DFT results

Q: What does r2SCAN+rVV10 give for SrMnO3(100) covered by Pt(100)?
A: The shortest nearest-neighbour distance across the interface is 2.08 angstrom and the dipole-induced potential shift at the interface is -0.454 eV.

Task: estimate the r2SCAN+rVV10 result for Fd-3m MgAl2O4(100) on P42/nmc HfO2(001).
Answer: shortest nearest-neighbour distance across the interface 1.80 angstrom

Q: What does r2SCAN+rVV10 give for I4/mmm In(101) on I4/mmm SnF4(001)?
A: The shortest nearest-neighbour distance across the interface is 2.37 angstrom and the dipole-induced potential shift at the interface is -3.07 eV.

Task: estimate the r2SCAN+rVV10 result for monoclinic HfO2(10-1) covered by Fe2B(101).
Answer: shortest nearest-neighbour distance across the interface 2.02 angstrom and dipole-induced potential shift at the interface 0.44 eV